Calculated properties

| crystal | space group | functional | result |
|---|---|---|---|
| tetragonal ZrZn₂Sb | I4̄m2 | PBEsol | C13 56.59 GPa; C33 200.7 GPa; C44 72.61 GPa; direction-averaged ωp 4.205 eV; in-plane Drude plasma frequency 4.548 eV; c-axis unscreened plasma energy 3.414 eV |
| trigonal LaTiNbO₆ | P3̄1c | HSE06 | C13 96.13 GPa; C33 179.7 GPa; C44 54.59 GPa; ν_VRH 0.327; isotropic aggregate VP 6.689 km s⁻¹; polycrystalline transverse sound velocity 3.390 km s⁻¹ |